Computed values

| Compound | Functional | Remark | Result |
|---|---|---|---|
| Bi4Si3O12 (110) on InGaP2 (112) [zincblende (110)] | r²SCAN+rVV10 | - | work of separation W_sep 0.83 J m-2; shortest interatomic distance across the interface 1.65 angstrom; dipole potential step across the interface -0.54 eV |
| MnAs (10-10) on TiSi2 (111) (Fddd) | r²SCAN+rVV10 | - | work of separation W_sep 1.77 J m-2; shortest interatomic distance across the interface 2.42 angstrom; contact potential difference (CPD) 0.277 eV |
| TiN (100) on AlSb (110) | r²SCAN+rVV10 | this method failed a lab check: work of separation | work of separation W_sep 0.72 J m-2 |
| Mo2B (211) on AlB2-type YSi2 (10-10) | r²SCAN+rVV10 | - | work of separation W_sep 3.60 J m-2; shortest interatomic distance across the interface 2.09 angstrom; contact potential difference (CPD) 0.242 eV |